BiGdSr (I4/mmm)
functional: PBEsol, harmonic
ratio of the lowest phonon gap's upper edge to its lower (1 if there is no gap) by PBEsol: 1
zero-point energy by PBEsol: 15.1 meV per atom
vibrational entropy at 298 K by PBEsol: 149.7 J/(mol K)